DFT results

Al3Pb (Pm-3m) by DFT (PBEsol) (remark: doubtful: the cell and its end members may not have kept one structure) -> ΔE_mix vs. Fm-3m Pb and Fm-3m Al 285.1 meV per atom